DFT results

- CrCuSnTe<sub>4</sub> [No. 74]: r²SCAN+rVV10 net magnetic moment per formula unit 0.00 μB
- B<sub>3</sub>Ru<sub>2</sub> [No. 194]: r²SCAN net magnetic moment per formula unit 0.00 μB
- F<sub>2</sub>Zn [No. 11]: HSE net magnetic moment per formula unit 0.00 μB
- AlIrO<sub>6</sub>Sn [No. 163]: r²SCAN net magnetic moment per formula unit 0.00 μB
- BH<sub>5</sub>Mg [No. 22]: r²SCAN net magnetic moment per formula unit 0.00 μB
- orthorhombic La<sub>4</sub>Ni<sub>3</sub>O<sub>10</sub> [No. 64]: HSE06+D3 net magnetic moment per formula unit 4.00 μB
- Bi3NiO6 [P1]: r²SCAN+U+rVV10 (remark: the magnetic order is undecided) net magnetic moment per formula unit 0.67 μB
- SnVAsO6 [P312]: SOGGA (remark: not the ground state) net magnetic moment per formula unit 1.79 μB